{"compound": "TlFeS2", "space_group": "C2/m", "method": "DFT-r2SCAN", "volume of the conventional unit cell (Z = 4) [Å³]": 392.6}
{"compound": "CrAuAl2", "space_group": "P-3m1", "method": "DFT-r2SCAN", "volume of the conventional unit cell (Z = 20) [Å³]": 1339}
{"compound": "Nb2Zr3C5", "space_group": "No. 139", "method": "DFT-PBE", "volume of the conventional unit cell (20 atoms) [Å³]": 245.7}
{"compound": "Bi3GaHf2", "space_group": "No. 115", "method": "WC", "volume of the conventional unit cell (Z = 1) [Å³]": 143.5}
{"compound": "C18H12AgS12", "space_group": "No. 2", "method": "rVV10", "volume of the conventional unit cell [Å³]": 553.6, "number of formula units Z": 1}
{"compound": "Ru5ZrSi4", "space_group": "No. 123", "method": "DFT-r2SCAN", "volume of the conventional unit cell (Z = 1) [Å³]": 133.2}
{"compound": "ordered PbS0.75Se0.25", "space_group": "No. 166", "method": "DFT-PBE", "volume of the conventional unit cell (hexagonal axes) [Å³]": 667.6, "number of atoms in the cell": 24, "volume per atom [Å³]": 27.82}
{"compound": "NaTl2SbO4", "space_group": "No. 82", "method": "GAM", "volume of the conventional unit cell (16 atoms) [Å³]": 340.3, "volume per atom [Å³]": 21.27}
{"compound": "Al3P2As", "space_group": "No. 8", "method": "MACE-MPA-0 (machine-learned potential)", "volume of the conventional unit cell [Å³]": 515.6, "number of formula units Z": 4}
{"compound": "MgSn3", "space_group": "Cmmm", "method": "DFT-PBEsol", "volume of the conventional unit cell [Å³]": 200.2, "number of atoms in the cell": 8, "volume per atom [Å³]": 25.03}
{"compound": "B2 AuTi", "space_group": "No. 221", "method": "DFT-r2SCAN", "volume of the conventional unit cell (Z = 1) [Å³]": 34.60}
{"compound": "BiGeTe3", "space_group": "No. 14", "method": "r²SCAN+D4", "volume of the conventional unit cell [Å³]": 669.2, "number of atoms in the cell": 20}
{"compound": "OsCoO4", "space_group": "No. 65", "method": "DFT-r2SCAN", "volume of the conventional unit cell [Å³]": 115.7, "number of formula units Z": 2}
{"compound": "Mo2Nb2CN2", "space_group": "No. 44", "method": "DFT-HSE06", "volume of the conventional unit cell (14 atoms) [Å³]": 158.1}
{"compound": "TaSi4C5", "space_group": "P3m1", "method": "GFN1-xTB (tight binding)", "volume of the conventional unit cell (10 atoms) [Å³]": 118.0}
{"compound": "Zn2MgSe3", "space_group": "No. 9", "method": "DFT-HSE06", "volume of the conventional unit cell (Z = 4) [Å³]": 581.0}